First-principles data

1. C30H24F6N8O8S2Zn (P-1): r2SCAN+rVV10 convex hull distance ΔE_hull 271 meV per atom, cohesive energy per atom 4.98 eV per atom, ρ 1.79 g/cm3
2. Ga4Al3P2As5 (Imm2): LDA (remark: doubtful: it includes the strain energy of another functional's geometry) E_f -0.42 eV per atom
3. Rb6Ge2O7 (P21/c): r2SCAN calculated band gap E_g 3.61 eV
4. Nb2Ir2GaSb (I-42d), temp. 300 K: r2SCAN ω at 50% κ_ph accumulation (100 nm grains) 89 cm^-1, ω at 90% κ_ph accumulation (100 nm grains) 167 cm^-1
5. Ag2Pb3Br8 (C2/m): r2SCAN+rVV10 centre of gravity of the occupied Br 4p states with respect to the top of the valence band -1.97 eV
6. Ca2Ru2B2C (C2/m): r2SCAN Fermi-level density of states 0.56 per eV per atom
7. CsCr3S3 (P63/m): r2SCAN Curie–Weiss temperature -1410 K, maximum magnon velocity 69 km s⁻¹
8. hexagonal neodymium phosphate, temp. 300 K: r2SCAN cubic-to-harmonic force ratio in percent at classical thermal displacements 13, percentage share of four-phonon interactions in the scattering of heat-conducting phonons 10, percentage of κ_lat carried by phonon coherences 5